According to r2SCAN meta-GGA, Ca<sub>2</sub>TiSiO<sub>6</sub> in Fm-3m has an enthalpy of formation of -3.28 eV per atom.